r²SCAN+rVV10 gives defect chalcopyrite Ga2HgTe4 a unit cell volume of 445.3 Å³, a number of formula units Z of 2 and a volume per atom of 31.81 Å³. r²SCAN gives BiZnReO6 (P21212) a unit cell volume (18 atoms) of 249.3 Å³.